According to PET-OMat-S (machine-learned potential), Au3Sn2Pb in R32 has a lowest optical phonon at the zone centre (negative if imaginary) of 30.86 cm⁻¹.
At the PBEsol level, Zr4CN in Cmmm shows a lowest optical phonon at the zone centre (negative if imaginary) of 60.83 cm⁻¹.
At the PET-OMat-S (machine-learned potential) level, Pt5InP in P4/mmm shows a lowest optical phonon at the zone centre (negative if imaginary) of 52.07 cm⁻¹.
According to PBEsol+D3, potassium lanthanum sulfide in R-3m has a lowest optical phonon at the zone centre (negative if imaginary) of 99.56 cm⁻¹.
At the HSE06 level, Ca2ZnO3 in P21/m shows a lowest optical phonon at the zone centre (negative if imaginary) of 34.99 cm⁻¹.
According to PBEsol, MgCu2Ga in P4/mmm (+1.2% shear strain between [100] and [001]) has a lowest optical phonon at the zone centre (negative if imaginary) of 86.18 cm⁻¹.
At the rVV10 level, VSn2I6 in C2/m shows a lowest optical phonon at the zone centre (negative if imaginary) of 15.70 cm⁻¹.
At the EAM (force field) level, W4Mo in Fmmm (+1.6% uniaxial strain along [010]) shows a lowest optical phonon at the zone centre (negative if imaginary) of 77.67 cm⁻¹.
According to r2SCAN, WVO4 in Imm2 (remark: doubtful) has a lowest optical phonon at the zone centre (negative if imaginary) of -31.79 cm⁻¹.
According to PBEsol, BaSrPdZn in R3m has a lowest optical phonon at the zone centre (negative if imaginary) of 57.14 cm⁻¹, a resistivity from phonons at 300 K (in the basal plane) of 30.24 μΩ cm, a resistivity from phonons at 300 K (along c) of 31.94 μΩ cm, an electron-phonon coupling constant λ of 0.214 and an electrons' mean free path at 300 K of 11.22 nm.
According to PET-OMat-S (machine-learned potential), magnesium germanium phosphide in P-4m2 has a lowest optical phonon at the zone centre (negative if imaginary) of 104.6 cm⁻¹.
According to PBEsol, cubic aluminum arsenide (-2% biaxial strain in the (111) plane) has a lowest optical phonon at the zone centre (negative if imaginary) of 362.2 cm⁻¹, a mean electronic relative permittivity of 9.424, a long-wavelength refractive index (mean over directions) of 3.070 and a birefringence (extraordinary less ordinary index) of 0.042. As measured, unstrained AlAs (F-43m) has a refractive index of 3 (at 900 nm). As measured, unstrained AlAs (zincblende, F-43m) has an electronic permittivity of 8.16.